MgIn2SnAs4 in I-42m / r2SCAN+rVV10 / unit-cell volume (16 atoms): 443.5 Å³
YPt$_{3}$As in #107 / r2SCAN+SOC / cell volume V (10 atoms): 182.2 Å³
Hf6Zn7 in R-3m / GGA-PBEsol / unit-cell volume (hexagonal axes): 655.1 Å³ / number of atoms in the cell: 39 / volume per atom: 16.80 Å³
orthorhombic VIr / LAK / cell volume (Z = 4): 112.2 Å³
Ca$_{5}$VO$_{6}$ in #12 / HSE / unit cell volume: 313.2 Å³ / number of formula units Z: 2
V$_{4}$MoMn in #123 / r²SCAN / cell volume V: 80.46 Å³ / number of atoms in the cell: 6 / volume per atom: 13.41 Å³
La$_{2}$PdPtAu$_{2}$Al$_{4}$ in #38 / r²SCAN / volume of the conventional unit cell: 408.4 Å³ / number of formula units Z: 2
HfPt$_{3}$Zr$_{4}$N$_{2}$ in #69 / MS-B86bl / unit cell volume (Z = 4): 668.0 Å³
TiSiC$_{2}$ in #156 / MACE-MPA-0 (machine-learned potential) / cell volume (Z = 1): 46.80 Å³
rutile tin dioxide in #136 / r²SCAN / volume of the conventional unit cell: 72.87 Å³ / number of formula units Z: 2
TiRu$_{5}$Si$_{4}$ in #123 / r²SCAN / unit cell volume (10 atoms): 127.6 Å³
HgZn$_{2}$SeTe$_{2}$ in #156 / PBEsol+D3(BJ) / volume of the conventional unit cell: 166.2 Å³ / number of formula units Z: 1
Au3AsSe4 in I-42m / PET-OMat-S (machine-learned potential) / volume of the unit cell: 423.8 Å³ / number of atoms in the cell: 16
MnRh$_{3}$ in #221 / r²SCAN / unit cell volume: 54.96 Å³ / number of atoms in the cell: 4
SrCdCu$_{4}$O$_{6}$ in #25 / HSE / unit cell volume (Z = 1): 152.2 Å³
Mg2Bi3SbO12 in Cmm2 / GGA-PBEsol / unit-cell volume: 448.1 Å³ / number of formula units Z: 2 / volume per atom: 12.45 Å³
FeCo$_{5}$Pt$_{6}$ in #65 / GGA-PBE / cell volume: 325.9 Å³ / number of formula units Z: 2 / volume per atom: 13.58 Å³
Pb$_{3}$Be$_{2}$S$_{5}$ in #166 / GGA-PBEsol / cell volume (hexagonal axes): 584.4 Å³ / number of formula units Z: 3
Tl$_{3}$SeF in #11 / r²SCAN / cell volume (10 atoms): 290.0 Å³ / volume per atom: 29.00 Å³
pyrite-type CdSe2 in Pa-3 / r2SCAN+rVV10 / volume of the conventional unit cell: 292.7 Å³ / number of formula units Z: 4
Th$_{4}$ReAu in #97 / r²SCAN / unit cell volume: 323.2 Å³ / number of formula units Z: 2
NaSr$_{3}$Br$_{7}$ in #63 / r2SCAN+rVV10 / volume of the unit cell (44 atoms): 1490 Å³ / volume per atom: 33.86 Å³
Ti$_{3}$WCu$_{2}$ in #123 / r2SCAN+SOC / unit cell volume (6 atoms): 89.38 Å³
Sn4Zn2S3Se3 in C2/m / GGA-PBEsol / volume of the conventional unit cell: 540.7 Å³ / number of formula units Z: 2 / volume per atom: 22.53 Å³